Compound  Space group  System  Method  Remark  Result
orthorhombic KLiY2O4  Cmcm, #63  -  r2SCAN  -  splitting of the top two valence bands 0.00 eV
Zr3TiO8  P-43m  at 5 GPa  TM  -  volume 11 Å³ per atom
stannite copper zinc germanium sulfide  -  hole carriers  r²SCAN + spin-orbit coupling  The undoped crystal's own electrons and holes change the coefficient by 10 μV/K or more up to 10¹⁹ per cm³ at 900 K, and the second set's often at heavier doping and lower temperature too. Those values hang on the gap, and on giving electrons and holes the same relaxation time. r2SCAN usually makes a gap too narrow. HSE06 gives these bands a gap of 1.64 eV  maximum PF/τ at 300 K 12 ×10¹⁰ W/(m K² s); maximum PF/τ at 600 K 41 ×10¹⁰ W/(m K² s); maximum PF/τ at 900 K 69 ×10¹⁰ W/(m K² s)
indium suboxide  -  2D slab, two layers, turned 180°, In over In  r²SCAN+D3(BJ)  doubtful  adhesion energy between the two layers 0.447 J/m2
orthorhombic Zr2Pd3Pt3  Pmmm, #47  -  r2SCAN  -  real dielectric function ε1(633 nm) 31; ε″(633 nm) 44
monoclinic V4Mo5  C2/m, #12  -  r2SCAN  -  density of electronic states g(E) within roughly 0.2 eV on either side of the Fermi level 0.612 states/eV per atom
InGaTe2  P3m1  +2.4% biaxial strain in the (0001) plane  r²SCAN+D3(BJ)  -  lattice parameter a 4.289 angstrom; lattice constant c 17.12 angstrom; density 5.354 g/cc; nearest-neighbor distance averaged over all atoms 2.699 angstrom; shortest Te–neighbor distance in the first coordination shell 2.736 angstrom; largest Te–ligand distance in the first coordination shell 2.836 angstrom
L12 Pt3Ti  Pm-3m, #221  -  WC  -  lowest optical phonon frequency at Γ (imaginary shown as negative) 103.3 cm⁻¹
monoclinic Rb2Sn2Te3  P2_1/c, #14  -  r²SCAN+rVV10  -  computed smallest direct gap 1.56 eV
monoclinic aluminum niobate  C2/m, #12  conduction-band electrons  HSE06 + spin-orbit coupling  -  thermoelectric power at 300 K and a carrier density of 1e+18 cm⁻³ -617 μV/K; thermoelectric power at 300 K and a carrier density of 1e+19 cm⁻³ -419 μV/K; thermoelectric power at 300 K and a carrier density of 1e+20 cm⁻³ -225 μV/K; thermoelectric power at 300 K and a carrier density of 1e+21 cm⁻³ -69 μV/K
tetragonal Ca2WSeO8  I-4, #82  -  r2SCAN  -  incompressibility 89 GPa
BaCaZnTe3  Cmcm  -  r²SCAN + spin-orbit coupling  -  S_undoped(900 K) with DOS scattering -555 μV/K
tetragonal TaNi2B2  I4/mmm, #139  -  r2SCAN  -  volume 10 Å³ per atom
monoclinic BaGeS3  P2_1/c, #14  -  r²SCAN+rVV10  -  magnitude of CQ(Ge) 38.5 MHz; highest zero-field quadrupole resonance frequency of the Ge nuclei 6.10 MHz
monoclinic GeIrS4  C2/m, #12  -  r²SCAN+rVV10  -  M_tot (monolayer) 0.70 μB per formula unit; overall nucleus-to-nucleus thickness of the 2D sheet 2.65 angstrom; bulk interlayer spacing 5.38 angstrom; shortest distance between atoms in adjacent layers 3.36 angstrom
Ca2BiF  P21/c  O on F's site  HSE06  further charges may be stable  (0/-) charge transition level above the VBM 0.02 eV; (0/-) charge transition level below the CBM 1.54 eV